DFT results

| Crystal | Symmetry | Functional | Result |
|---|---|---|---|
| TiTa₂C₃ | #139 | GGA-PBEsol | unit-cell volume 128.0 Å³; number of formula units Z 2 |
| YCrFeSi2 | I-4m2 | r²SCAN | volume of the unit cell 158.5 Å³; number of formula units Z 2 |
| Co₂Fe | #139 | EAM (force field) | unit cell volume 67.64 Å³; number of atoms in the cell 6 |
| PdNaSb | #216 | r²SCAN | unit cell volume 264.0 Å³; number of formula units Z 4 |